1144-type CsSrFe4As4 by r²SCAN+rVV10 → unit cell volume 216.0 Å³, number of formula units Z 1
Ti4N5 (I4/m, No. 87) by r2SCAN → unit cell volume (18 atoms) 183.1 Å³, volume per atom 10.17 Å³
LaTiNi (Pnma) by HSE12s → unit cell volume 248.9 Å³, number of formula units Z 4
RbTiO2F (Pmm2) by r2SCAN → unit-cell volume 79.25 Å³, number of atoms in the cell 5
CuGe2P3 (Imm2, No. 44) by r²SCAN-L → unit cell volume (12 atoms) 231.9 Å³
Y3C (R-3m, No. 166) by rev-vdW-DF2 → cell volume V (hexagonal axes, Z = 3) 299.5 Å³
Sr3Y2BiCu3FeO12 (Amm2, No. 38) by r²SCAN+U → cell volume 572.0 Å³, number of atoms in the cell 44
Ag2BrCl (R-3m, No. 166) by r²SCAN+rVV10 → volume of the conventional unit cell (hexagonal axes) 265.9 Å³, number of formula units Z 3
Rb2LaNb2O7 (Cmcm, No. 63) by r2SCAN → cell volume (48 atoms) 728.2 Å³
AgCuCdPbSe4 (I-4, No. 82) by PBEsol → unit cell volume (16 atoms) 420.9 Å³
In6SbAs5 (P3m1, No. 156) by PBE+D3(BJ) → volume of the conventional unit cell 358.1 Å³, number of atoms in the cell 12
GeSi2 (Cm, No. 8) by GFN1-xTB (tight binding) → unit cell volume (Z = 8) 546.0 Å³, volume per atom 22.75 Å³
ordered Sn0.25Ge0.5Si0.25O2 (Immm, No. 71) by rigid-ion Morse (force field) → cell volume 235.4 Å³, number of atoms in the cell 24
CuAu-ordered Ga0.5Al0.5N by r2SCAN → cell volume V (4 atoms) 43.65 Å³
Fe8Pt6CoPd (P-1, No. 2) by PBEsol → conventional cell volume (Z = 1) 209.3 Å³
AgLiTaNbO6 (R3) by LDA → volume of the conventional unit cell (hexagonal axes) 332.0 Å³, number of formula units Z 3